Simulation summary

With r²SCAN, we obtain for tetragonal NaMgAs in P4/nmm an E_f of -0.8 eV/atom.
With r²SCAN, we obtain for monoclinic BiScO4 in P2/c a m_h* (29° from a) of 2.0 m_e, an effective hole mass parallel to b of 3.6 m_e and a hole effective mass at 29° from the c* axis of 5.1 m_e.
Calculations on tetragonal TiNi2Ru in P4/mmm with r²SCAN yield a V_zz at the Ti nucleus of 1.28 ×10²¹ V/m², a η of the EFG at Ti of 0.00, an absolute value of eQV_zz/h at the titanium nucleus of 7.62 MHz, a frequency of the uppermost Ti NQR line of 1.63 MHz, a V_zz at the Ni nucleus of 2.14 ×10²¹ V/m² and a η of the EFG at Ni of 0.17.
With HSE, we obtain for C on N's site in ThNBr in P4/nmm (remark: further charges may be stable) a (+3/-1) defect level above the top of the valence band of 1.61 eV and a (+3/-1) defect level below the bottom of the conduction band of 2.02 eV.